Simulation summary

rVV10 gives Ge2Bi2Te5 [R3m] a unit cell volume (hexagonal axes, 27 atoms) of 903.2 Å³.